Calculated properties

Q: What does PET-OMAD-S (machine-learned potential) give for ordered Ta0.75Nb0.25 in Fm-3m, cubic?
A: The heat of formation is 0.0 eV/atom.

Task: estimate the r²SCAN+U result for NiFeF6 in P21/c.
Answer: density ρ 3.98 g cm⁻³ and decomposition energy (negative if stable) 28 meV per atom